## LaTiAs2 [Pbcm]
r²SCAN+rVV10 results
cell volume: 1881 Å³
number of atoms in the cell: 80

## HfPtS₂Se₂ [#156]
LDA results
cell volume: 123.0 Å³
number of formula units Z: 1

## Fe5Co3 [Im-3m]
OFR2 results
unit cell volume (16 atoms): 178.2 Å³
volume per atom: 11.14 Å³

## Ca₃LaN₃ [#221]
r2SCAN results
cell volume: 129.8 Å³
number of atoms in the cell: 7

## tetragonal bismuth oxyiodide
LDA results
volume of the unit cell: 139.7 Å³
number of formula units Z: 2

## WMoTe₄ [#187]
optB88-vdW results
volume of the unit cell: 163.6 Å³
number of formula units Z: 1
volume per atom: 27.26 Å³

## La₄InSnPb₄ [#83]
SevenNet-0 (machine-learned potential) results
unit cell volume: 321.4 Å³
number of formula units Z: 1

## InPS [#11]
PBEsol results
conventional cell volume (6 atoms): 119.7 Å³

## Zr₂In₂C [#166]
r2SCAN results
unit cell volume (hexagonal axes): 302.6 Å³
number of atoms in the cell: 15

## Mg₃La₄Sn [#166]
MS-PBEl results
cell volume V (hexagonal axes, Z = 3): 742.5 Å³
volume per atom: 30.94 Å³

## Ta₃Co₅ [#63]
r2SCAN results
volume of the conventional unit cell: 425.9 Å³
number of formula units Z: 4

## cadmium orthosilicate [#164]
r2SCAN results
cell volume V (14 atoms): 184.7 Å³

## RhNiCu2Al4 [Amm2]
SevenNet-l3i5 (machine-learned potential) results
remark: doubtful: it relaxed to a cell whose proportions differ from the given one's by over 8%
cell volume V (16 atoms): 212.1 Å³
volume per atom: 13.26 Å³

## ScAl2B2N5 [Imm2]
HSE06 results
unit cell volume: 180.4 Å³
number of atoms in the cell: 20
volume per atom: 9.021 Å³

## AlB₃N₄ [#215]
PW91 results
conventional cell volume: 56.62 Å³
number of atoms in the cell: 8

## MgZn₃S₄ [#8]
PBEsol results
unit cell volume (16 atoms): 320.9 Å³

## Lu₂CSe [#166]
r2SCAN results
volume of the unit cell (hexagonal axes, 12 atoms): 221.9 Å³

## Ba₂InBSe₅ [#6]
r2SCAN results
volume of the conventional unit cell (Z = 1): 273.1 Å³

## Ni₂Rh₄GaAl [#123]
r2SCAN results
unit cell volume (8 atoms): 103.4 Å³

## Ir₂CoGa [#225]
r2SCAN results
conventional cell volume: 213.3 Å³
number of formula units Z: 4

## TlGa₄AsP₄ [#1]
r²SCAN+rVV10 results
volume of the conventional unit cell: 217.4 Å³
number of atoms in the cell: 10

## (O₂)ZrF₅ [#65]
r²SCAN+rVV10 results
unit cell volume: 444.2 Å³
number of atoms in the cell: 32
volume per atom: 13.88 Å³

## CuGa₂ [#225]
r2SCAN results
unit cell volume: 190.1 Å³
number of formula units Z: 4

## Cu3AuGa [Pnma]
r2SCAN results
cell volume V: 267.0 Å³
number of formula units Z: 4
volume per atom: 13.35 Å³